According to DFT-LDA, Ga3InO6 in P1 has a cell volume V of 106.8 Å³ and a number of formula units Z of 1.

At the MACE-MPA-0 (machine-learned potential) level, Ag2ScBSe4 in I-4 shows a cell volume V of 383.3 Å³ and a number of atoms in the cell of 16.

At the MACE-MPA-0 (machine-learned potential) level, PtRh2Zn in Cmmm shows a cell volume V (8 atoms) of 115.9 Å³.

At the r2SCAN meta-GGA level, SrO2 in C2/c shows a cell volume V (12 atoms) of 179.8 Å³.

At the SevenNet-l3i5 (machine-learned potential) level, ZrTiPbS2 in Cmcm shows a cell volume V (Z = 4) of 391.9 Å³.

According to PET-OMat-S (machine-learned potential), W3TiC4 in Pmm2 has a cell volume V of 84.26 Å³ and a number of formula units Z of 1.

At the PBE+D3(BJ) level, WHfS2Se2 in Pm shows a cell volume V (12 atoms) of 242.3 Å³.

At the HSE06 hybrid DFT level, 6H-SiC shows a cell volume V of 123.4 Å³ and a number of formula units Z of 6.